Computed values

According to r²SCAN, Ag$_{2}$AuPd [P4/mmm, No. 123] has an interband contribution to ε$_{2}$ at 0.5 eV of 16, an interband contribution to ε$_{2}$ at 0.75 eV of 16, an interband contribution to ε$_{2}$ at 1 eV of 15, an interband contribution to ε$_{2}$ at 1.25 eV of 11, an interband contribution to ε$_{2}$ at 1.5 eV of 17 and an interband contribution to ε$_{2}$ at 2 eV of 12.
According to r²SCAN+U+rVV10, BiCuNi$_{2}$O$_{6}$ [Pnnm, No. 58] has a magnetic moment per atom of 0.0 μ_B/atom.
At the r²SCAN level, NSn$_{3}$Ti$_{5}$ [P6$_{3}$/mcm, No. 193] shows a volume-normalized absorption cross section of a small nanosphere in water (400–700 nm) of 14 μm²/μm³ and a volume-normalized absorption cross section of a small nanosphere in water (700–1350 nm) of 5.3 μm²/μm³.
According to r²SCAN, a NbRe$_{2}$Ti(110) slab [Fm$\bar{3}$m, No. 225] (remark: on (110), N next to Re and Ti, H to Nb, Re and Ti) has an energy of dissociatively adsorbed NH$_{3}$ with adjacent fragments, using the r²SCAN functional of -2.23 eV.
According to r²SCAN, CuGa$_{4}$Ir$_{3}$Sr$_{2}$ [P$\bar{4}$m2, No. 115] has a nearest-neighbour bond length d(Cu–Ga) of 2.50 Å, a nearest-neighbour bond length d(Ir–Ga) of 2.50 Å and a nearest-neighbour bond length d(Sr–Ir) of 3.29 Å.
At the r²SCAN level, F$_{6}$K$_{2}$Ta [P4$_{2}$/mnm, No. 136] shows a Ta magnetic moment of 0.42 Bohr magnetons.
According to r²SCAN, ordered Hf$_{0.5}$Zr$_{0.5}$C [R$\bar{3}$m, No. 166] has a T$_{c}$ (μ* = 0.10) of 0.00 K and a T$_{c}$ (μ* = 0.16) of 0.00 K.
According to r²SCAN, CoPtRh$_{2}$ [P4/mmm, No. 123] has an interband contribution to ε$_{2}$ at 3 eV of 14 and an interband contribution to ε$_{2}$ at 5 eV of 5.0.
According to self-consistent phonons (a learned potential corrected by r²SCAN+rVV10, on DFT's structure as the potential relaxed it when warm), AuBr$_{2}$ [P$\bar{1}$, No. 2] (temperature: 300) has a SCPH stabilisation temperature with a machine-learned force field corrected to the r2SCAN level of 0.0 K and a SCPH anharmonicity σ at T = 300 K excluding zero-point fluctuations (interatomic potential corrected to the r2SCAN level) of 0.30.
According to r²SCAN, B$_{6}$O$_{12}$TeZn$_{4}$ [I$\bar{4}$3m, No. 217] (at 300 K) has a median velocity of the phonons responsible for heat conduction of 3.7 km/s.
At the r²SCAN level, BrF$_{5}$K$_{6}$ [C2/m, No. 12] shows a K 3p orbital occupancy per atom of 6.0, a potassium 3p band centre (filled states only, valence band top at zero) of -10.77 eV, a Br 4p orbital occupancy per atom of 5.8, a bromine 4p band centre (filled states only, valence band top at zero) of -0.15 eV, a F 2p orbital occupancy per atom of 5.8 and a fluorine 2p band centre (filled states only, valence band top at zero) of -1.06 eV.
According to r²SCAN+U, CrH$_{2}$MgO$_{10}$P$_{2}$V [P$\bar{1}$, No. 2] has a magnetic moment per atom of 0.0 μ_B/atom.
At the GGA-PBEsol level, Mg$_{2}$MoO$_{8}$Sc$_{2}$W [C2/m, No. 12] (+1.5% uniaxial strain along [010]) (remark: not the ground state) shows a lowest optical-branch frequency at the BZ center (negative for an imaginary mode) of -352.9 cm^-1.
At the r²SCAN+rVV10 level, Cs2Ba2US6 [C2/m] (remark: without LO-TO splitting) shows a highest optical phonon frequency at Γ of 336 cm^-1.
At the r²SCAN shifted to the HSE06 gap level, AgF$_{6}$MgRu [P$\bar{3}$1c, No. 163] shows a static refractive index n(0) of 1.59, an electronic part of the relative permittivity (ε$_{el}$) of 2.53, a RI at 589 nm of 1.62, a Δn(λ → ∞) of 0.030, a birefringence Δn at 589 nm of 0.029 and an E$_{onset}$ (direct absorption, α = 1/μm) of 2.75 eV.
At the vdW-DF-cx level, neutral Vac$_\text{Li}$ in LiNa$_{2}$S$_{4}$Ta [P$\bar{4}$2m, No. 111] (32-atom cell, from the pure elements) shows a formation energy of 3.8 eV.
According to HSE06+SOC, n-type carriers in ordered InSe$_{0.5}$S$_{0.5}$ [R3m, No. 160] has a thermopower S with 1e+18 carriers/cm³ at 300 K of -435 μV/K, a thermopower S with 1e+19 carriers/cm³ at 300 K of -244 μV/K, a thermopower S with 1e+20 carriers/cm³ at 300 K of -105 μV/K and a thermopower S with 1e+21 carriers/cm³ at 300 K of -50 μV/K.
According to r²SCAN, Al$_{3}$Ti$_{6}$W [P2$_{1}$/m, No. 11] has an average volume per atom of 16 Å³ per atom.
According to r²SCAN, Nb$_{5}$SbTa$_{6}$ [Immm, No. 71] has a volume-normalized absorption cross section of a small nanosphere in water (400–700 nm) of 14 μm²/μm³ and a volume-normalized absorption cross section of a small nanosphere in water (700–1350 nm) of 3.8 μm²/μm³.
At the r²SCAN level, AuPt$_{5}$V$_{4}$ [P4/mmm, No. 123] shows a N(E$_{F}$) including spin-orbit coupling of 0.62 per eV per atom.
At the r²SCAN level, AuIr$_{2}$Zr$_{2}$ [P4/mbm, No. 127] shows a real permittivity ε′ at 633 nm of 3.2 and an absorptive part ε$_{2}$ of the complex permittivity for 633 nm light of 20.
According to r²SCAN shifted to the HSE06 gap, AlNaNpO$_{5}$ [C2/c, No. 15] has a static refractive index n(0) of 1.92, an electronic part of the relative permittivity (ε$_{el}$) of 3.69, a RI at 589 nm of 1.97, a Δn(λ → ∞) of 0.055, a birefringence Δn at 589 nm of 0.070 and a ν$_{d}$ of 24.
According to r²SCAN, MoRe$_{2}$Ti [R3m, No. 160] has a ratio of the two largest principal plasma energies (smaller/larger) of 1, a solar absorptivity of a planar surface of 35 %, a visible light transmittance of a film 10 nm thick of 16 %, a localised surface plasmon Q factor (−ε$_{1}$/ε$_{2}$) for 633 nm light of 0.03, an optical reflectivity at a wavelength of 633 nm of 60 % and a polarised reflectance contrast ΔR at 633 nm of 0 points.
According to r²SCAN, Ti4C3As [P63/mmc] has a shear modulus of 118 GPa, a Young's modulus (Y) of 299 GPa, a Poisson's ratio σ of 0.27, a mass per unit volume of 5.38 g/cc, a bulk modulus B of 214 GPa and an A$_{U}$ of 0.48.